Calculated properties

| crystal | space group | functional | result |
|---|---|---|---|
| Ga₂H₁₂N₃O₁₂P₃ | C2/c | DFT (r2SCAN) | hole effective mass at 9 degrees from the crystallographic a direction 2.2 mₑ; hole mass along the b-axis 5.8 mₑ; hole effective mass mh* at 9° from the (001) normal 14 mₑ |
| MgSnGeO5 | C2/c | DFT (r2SCAN) | effective hole mass 6° away from the [101] direction 1.7 mₑ; hole mass along the b-axis 4.2 mₑ; mh* along [10−1] 5.6 mₑ |
| Ag₂S₃SeY₂ | Cm | DFT (r2SCAN) | mh* along [101] 0.62 mₑ; hole mass along the b-axis 0.66 mₑ; hole eff. mass (22° from c) 0.71 mₑ |
| SrGaOsO6 | P312 | DFT (r2SCAN) | effective hole mass parallel to the ab plane 2.0 mₑ; hole effective mass along the c axis 3.3 mₑ |
| Ac₂MnNiO₆ | C2/m | r2SCAN+U | hole mass along the b-axis 0.71 mₑ; hole effective mass mh* at 16° from the (001) normal 0.76 mₑ; hole effective mass at 16 degrees from the crystallographic a direction 0.77 mₑ |
| AlFr₂LiP₂ | Ibam | r2SCAN+rVV10 | effective mass of holes in the a direction 1.3 mₑ; hole effective mass along the c axis 2.6 mₑ |
| I₆MnZn₂ | C2/m | r2SCAN+U+rVV10 | hole mass along the b-axis 0.28 mₑ; hole effective mass mh* at 12° from the (001) normal 10 mₑ |
| AgCl₄CuRb₂ | Fddd | r2SCAN+rVV10 | effective mass of holes in the a direction 11 mₑ |
| FeNiO₄Sn | Imma | r2SCAN+U | hole mass along the b-axis 6.8 mₑ; effective mass of holes in the a direction 15 mₑ; hole effective mass along the c axis 22 mₑ |
| CsAgZnSe2 | Cmme | r2SCAN+rVV10 | hole mass along the b-axis 0.64 mₑ; effective mass of holes in the a direction 0.84 mₑ; hole effective mass along the c axis 5.3 mₑ |
| Bi2GeTe4 | R-3m | r2SCAN+rVV10 | effective hole mass parallel to the ab plane 0.18 mₑ; hole effective mass along the c axis 1.1 mₑ |
| O₉Rh₂Sr₃ | R-3c | DFT (r2SCAN) | effective hole mass parallel to the ab plane 9.4 mₑ; hole effective mass along the c axis 2.5 mₑ |